Simulation summary

According to MPB, on r2SCAN+rVV10 with the gap of HSE06, MgIn2Te4 (I-4, #82) has a least pitch of two waveguides at 1550 nm of 1349 nm.